Simulation summary

We ran TM on AuAg2In [I4/mmm] and found that its density of states within about 0.2 eV of the Fermi level is 0.305 states/eV per atom and its mean Fermi velocity is 11.14 10⁵ m/s. We ran PBEsol+SOC on V2Ir3Zn [P4/mmm] (at 3 GPa) and found that its density of states within about 0.2 eV of the Fermi level is 0.919 states/eV per atom.